Simulation summary

AgNi$_2$Cu$_3$ (P6/mmm, No. 191)
functional: r2SCAN+rVV10
unit cell volume: 76.29 Å³
number of formula units Z: 1
volume per atom: 12.71 Å³

Cd$_3$BeS$_2$Se$_2$ (Cmm2, No. 35)
functional: MACE-MPA-0+D3(BJ) (machine-learned potential)
cell volume V (Z = 2): 374.8 Å³

Cs$_2$CaV$_4$O$_{12}$ (P4/mmm, No. 123)
functional: PBEsol
unit cell volume: 331.2 Å³
number of formula units Z: 1

ε-Ti$_2$N
functional: LDA
volume of the unit cell: 70.60 Å³
number of atoms in the cell: 6

Cs$_2$PbGe (I4$_1$cd, No. 110)
functional: r2SCAN+rVV10
volume of the unit cell: 2711 Å³
number of atoms in the cell: 64

Nb2WC2 (R3m)
functional: HSE06
unit cell volume (hexagonal axes): 183.6 Å³
number of atoms in the cell: 15

AgBiFe2O6(O2) (P1)
functional: r2SCAN+U
cell volume: 156.1 Å³
number of formula units Z: 1

O1-CoO$_2$
functional: r2SCAN+rVV10
unit-cell volume: 28.92 Å³
number of formula units Z: 1

Sr$_2$TiSnO$_6$ (I4/m, No. 87)
functional: PBEsol
cell volume: 249.6 Å³
number of formula units Z: 2

MgTiNb$_2$ (P2$_1$/m, No. 11)
functional: r2SCAN
cell volume (80 atoms): 1505 Å³
volume per atom: 18.81 Å³

PtIr (Pmmn, No. 59)
functional: rev-vdW-DF2
unit cell volume: 59.55 Å³
number of atoms in the cell: 4

CuNi3S4 (P-43m)
functional: PET-OMat-S (machine-learned potential)
unit cell volume (8 atoms): 130.0 Å³

InGaBi2 (R-3m)
functional: PBE
unit cell volume (hexagonal axes, 12 atoms): 351.7 Å³
volume per atom: 29.31 Å³

NaBe4SbO7 (P63mc)
functional: r2SCAN
unit-cell volume: 226.5 Å³
number of atoms in the cell: 26

Ga$_3$InP$_3$Sb (Pmm2, No. 25)
functional: r2SCAN
unit-cell volume: 188.2 Å³
number of formula units Z: 1
volume per atom: 23.52 Å³

KLaO2 (R3m)
functional: PBEsol
unit cell volume (hexagonal axes): 221.7 Å³
number of atoms in the cell: 12

La$_2$CoTiS$_5$ (Pnma, No. 62)
functional: r2SCAN+rVV10
unit-cell volume: 724.0 Å³
number of formula units Z: 4

Ta6W5Ru (Immm)
functional: SOGGA11
conventional cell volume: 407.0 Å³
number of formula units Z: 2

Hf$_2$ZrSb (Cmcm, No. 63)
functional: r2SCAN
cell volume V: 360.5 Å³
number of formula units Z: 4
volume per atom: 22.53 Å³

CuNCO (R$\bar{3}$, No. 148)
functional: r2SCAN+D3(BJ)
unit-cell volume (hexagonal axes): 887.2 Å³
number of atoms in the cell: 72

BaSrPb$_4$Te$_6$ (C2/m, No. 12)
functional: PBEsol
volume of the unit cell: 848.7 Å³
number of atoms in the cell: 24

hexagonal Na3P (P63/mmc)
functional: vdW-DF-cx
cell volume V (Z = 2): 191.4 Å³

CoFe (R$\bar{3}$m, No. 166)
functional: SevenNet-0 (machine-learned potential)
unit cell volume (hexagonal axes, 6 atoms): 69.16 Å³
volume per atom: 11.53 Å³

LT-TiPtGe
functional: rMS-RPBEl
unit cell volume (12 atoms): 211.0 Å³
volume per atom: 17.59 Å³

MnRuO$_4$ (Cmmm, No. 65)
functional: r2SCAN+U
conventional cell volume (Z = 2): 120.5 Å³

Cd$_3$ZnS$_4$ (P$\bar{4}$3m, No. 215)
functional: PBEsol
volume of the conventional unit cell: 185.7 Å³
number of atoms in the cell: 8
volume per atom: 23.21 Å³

ScPtAg (P21/m)
functional: PET-MAD-S 1.6 (machine-learned potential)
remark: doubtful: it relaxed to a cell whose proportions differ from the given one's by over 8%
volume of the unit cell: 106.1 Å³
number of atoms in the cell: 6

Ge$_4$F$_4$I$_3$Br (Cm, No. 8)
functional: r2SCAN+rVV10
unit cell volume (Z = 2): 591.7 Å³

GaIn$_2$As$_2$Sb (P3m1, No. 156)
functional: r2SCAN
unit-cell volume: 172.5 Å³
number of formula units Z: 1
volume per atom: 28.75 Å³

Ti6HfNb2In3 (Cmmm)
functional: HISS
unit cell volume (24 atoms): 445.1 Å³

Cs2SnP2Se6 (P21/c)
functional: vdW-DF-cx
unit-cell volume: 1416 Å³
number of atoms in the cell: 44

Cs2LiRhF6 (Fm-3m)
functional: LDA
cell volume V: 577.5 Å³
number of atoms in the cell: 40